DFT results

[r²SCAN+rVV10 and r²SCAN] arsenic trioxide (As2O3) [P21, no. 4]: maximum squared thickness-shear coupling factor = 2.5 %, maximum effective transverse piezoelectric coefficient e31,f = 0.20 C m⁻², (e31,f²/ε)_max = 0.62 GPa
[r²SCAN+U and HSE06] Mn3B7O13F [R3c, no. 161]: maximum squared thickness-shear coupling factor = 1.6 %, maximum effective transverse piezoelectric coefficient e31,f = 0.35 C m⁻², (e31,f²/ε)_max = 2.0 GPa
[r²SCAN+U and HSE06] CaMnTeO6 [P312, no. 149]: maximum squared thickness-shear coupling factor = 0.8 %, maximum effective transverse piezoelectric coefficient e31,f = 0.37 C m⁻², (e31,f²/ε)_max = 1.3 GPa
[r²SCAN and HSE06] Cu2MnGeS4 [I-42m]: maximum squared thickness-shear coupling factor = 0.5 %, maximum effective transverse piezoelectric coefficient e31,f = 0.14 C m⁻², (e31,f²/ε)_max = 0.28 GPa